Simulation summary

[SCAN+rVV10] MgY2Cu2 (P4/mbm), (100) surface, 11.4 Å film: work function = 3.29 eV
[DFT (r2SCAN)] hexagonal GaNbZr (P63/mmc, No. 194), (11-20) face: work function = 4.33 eV
[DFT (r2SCAN)] hexagonal AlZrPt2 (P63/mmc, No. 194), (0001) face, outermost layer Pt, subsurface Al: work function = 4.55 eV
[DFT (r2SCAN)] cubic AuPt4U (F-43m, No. 216), (100) face, outermost layer half a layer of U, subsurface 2 Pt: work function = 3.98 eV